r2SCAN+SOC run on PdBiAs (No. 198), (001) slab, 9.5-Å-thick slab finished: electronic density of states near the Fermi level (within about 0.2 eV) = 0.407 states/eV per atom